Computed values

r2SCAN+D3(BJ) gives AgBrCl in P2₁/m, #11 (ε_[010] = -1%, uniaxial) an electronic density of states near the Fermi level (within about 0.2 eV) of 0.721 states/eV per atom, an energy difference ΔE with respect to the unstrained lattice of 0.366 meV per atom and a stress along the uniaxial loading direction (positive for tension) of -0.464 GPa. BLYP predicts that a (100)-oriented surface of AlZnCa in Imm2, #44 (4.5 Å slab) (remark: doubtful) has an electronic density of states near the Fermi level (within about 0.2 eV) of 0.615 states/eV per atom. r2SCAN meta-GGA predicts that La₃As₂Sb in P-3m1, #164 has an electronic density of states near the Fermi level (within about 0.2 eV) of 0.065 states/eV per atom. PBEsol+SOC predicts that VNbSe₄ in Pm, #6 has an electronic density of states near the Fermi level (within about 0.2 eV) of 0.551 states/eV per atom, a maximum site-projected spin moment of 1.042 μ_B and a highest atom-resolved orbital moment mL in absolute value of 0.012 μ_B.